first-order quasi-harmonic phonons in HSE06 (with r2SCAN's k-mesh correction) run on N3 P1 Si1 (space group Cc) finished: mean Grüneisen parameter at 300 K by HSE06 = 0.28, thermal pressure coefficient at 300 K by HSE06 = 0.54 MPa/K, Reuss bulk modulus at 300 K by HSE06 = 152.1 GPa, heat capacity at constant pressure at 300 K by HSE06 = 65.5 J/(mol K), volume at 300 K with vibrations by HSE06 = 11.30 Å³ per atom, share of the positive part of the expansion at 300 K that modes with a negative Grüneisen parameter cancel, by HSE06 = 28 %